First-principles data

RbKNa$_2$S$_2$ [P4mm, no. 99] by r2SCAN => volume of the unit cell 161.1 Å³, number of formula units Z 1
Nb$_4$V$_2$Mo$_3$ [P$\bar{3}$m1, no. 164] by SevenNet-l3i5 (machine-learned potential) => volume of the unit cell (Z = 1) 147.9 Å³
Ba2Ge2As3P [C2] by PBEsol+D3(BJ) => volume of the unit cell 419.0 Å³, number of atoms in the cell 16, volume per atom 26.19 Å³
MgTiIrAl [F$\bar{4}$3m, no. 216] by MACE-MPA-0 (machine-learned potential) => volume of the unit cell 245.4 Å³, number of atoms in the cell 16